First-principles data

PET-OMAD-S+D3(BJ) (machine-learned potential) predicts that Ca5P8 (space group C2/m) has a cell volume V (Z = 2) of 540.3 Å³.

r²SCANh gives AuZn7Al7SnP8S8 (space group R3m) a unit cell volume (hexagonal axes) of 1964 Å³ and a number of formula units Z of 3.

r²SCAN predicts that Fe2Te3Se (space group R-3) has a volume of the unit cell (hexagonal axes) of 794.9 Å³ and a number of formula units Z of 6.

r²SCAN+D3(BJ) predicts that C12H12Cl4CuN2 (space group P-1) has a volume of the conventional unit cell of 347.9 Å³, a number of atoms in the cell of 31 and a volume per atom of 11.22 Å³.

r²SCANh gives ScInGa2O6 (space group Imm2) a unit cell volume (Z = 4) of 447.0 Å³ and a volume per atom of 11.17 Å³.

r²SCAN predicts that NaCa2PbSe3Br (space group Pmmm) has a unit cell volume of 218.2 Å³ and a number of formula units Z of 1.

SOGGA predicts that C38-type manganese aluminum germanide has a cell volume of 85.61 Å³ and a number of formula units Z of 2.

PET-MAD-S 1.6 (machine-learned potential) predicts that HfMo2VC4 (space group P4/mmm) has a volume of the conventional unit cell (Z = 1) of 83.72 Å³.

rVV10 gives MgVI4 (space group R-3m) a unit cell volume (hexagonal axes, 18 atoms) of 603.6 Å³.

GGA-PBEsol gives NaCl-type strontium monotelluride a cell volume V (8 atoms) of 287.5 Å³.

LDA predicts that BaGa3In (space group I4mm) has a cell volume (Z = 2) of 231.2 Å³ and a volume per atom of 23.12 Å³.

r²SCAN+D3(BJ) gives AgSe2O5 (space group C2/c) a unit cell volume of 479.4 Å³ and a number of atoms in the cell of 32.

r²SCAN predicts that La2Ni12Zn5 (space group R32) has a cell volume V (hexagonal axes, 57 atoms) of 764.4 Å³.

r²SCAN+rVV10 gives Cu2Hg2SnO5 (space group C2/c) a unit-cell volume of 1098 Å³ and a number of formula units Z of 8.

r²SCAN+rVV10 predicts that NaSr6Ni8Ir2Zn3Si2 (space group P-3m1) has a cell volume (Z = 1) of 480.0 Å³ and a volume per atom of 21.82 Å³.

TM gives diyttrium trisulfide (space group C2/m) a volume of the unit cell of 505.0 Å³, a number of formula units Z of 4 and a volume per atom of 25.25 Å³.

LDA predicts that niobium(III) nitride (space group P-62m) has a unit-cell volume (Z = 3) of 67.86 Å³.

r²SCAN+D3(BJ) predicts that foordite (Nb2SnO6) has a cell volume (Z = 4) of 463.3 Å³ and a volume per atom of 12.87 Å³.

optB88-vdW gives scandium monogermanide (space group Cmcm) a unit cell volume (8 atoms) of 154.8 Å³.

r²SCAN gives La4Al3O10 (space group I4/mmm) a unit cell volume (Z = 2) of 395.8 Å³.

r²SCAN gives ZnCd3SSe2Te (space group Amm2) a cell volume of 443.0 Å³ and a number of formula units Z of 2.

r²SCAN+rVV10 gives Ra2SrCl6 (space group P-3m1) a unit cell volume of 292.7 Å³ and a number of atoms in the cell of 9.

PBEsol, at 300 K with vibrations, on the crystal relaxed again in that gives sylvanite (AgAuTe4) a conventional cell volume (Z = 2) of 325.9 Å³ and a volume per atom of 27.16 Å³.

GGA-PBEsol gives Mo3Sb (space group Pm-3n) a conventional cell volume of 129.8 Å³, a number of atoms in the cell of 8 and a volume per atom of 16.23 Å³.

r²SCAN predicts that PbCd2STe2 (space group P3m1) has a unit cell volume of 203.5 Å³ and a number of formula units Z of 1.

GGA-PBE gives TiCoSn (space group F-43m) a cell volume V (Z = 4) of 211.0 Å³.

GGA-PBEsol predicts that RbBiO3 (space group Pm-3m) has a cell volume (Z = 1) of 77.17 Å³ and a volume per atom of 15.43 Å³.

r²SCAN gives Ca2MgZn (space group Fm-3m) a cell volume of 440.6 Å³ and a number of formula units Z of 4.

SG4 predicts that La4Zn2Al (space group R-3m) has a unit-cell volume (hexagonal axes) of 575.4 Å³ and a number of atoms in the cell of 21.

r²SCAN gives Sc5RuGa2 (space group Pbam) a unit-cell volume (16 atoms) of 315.2 Å³.

r²SCAN predicts that Li4IrO4 (space group I4/m) has a unit cell volume of 187.4 Å³ and a number of formula units Z of 2.

SCAN predicts that TaCu (space group Pm-3m) has a unit cell volume of 29.05 Å³, a number of formula units Z of 1 and a volume per atom of 14.52 Å³.